First-principles data

crystal & space group & method & result \\
\hline
Fe$_7$CoNi$_6$ & P4/mmm, No. 123 & MEAM (force field) & unit-cell volume (Z = 1) 160.9 Å³; volume per atom 11.49 Å³ \\
InAlB$_2$P$_4$ & Pmm2, No. 25 & PET-MAD-S 1.6 (machine-learned potential) & volume of the unit cell (8 atoms) 134.1 Å³ \\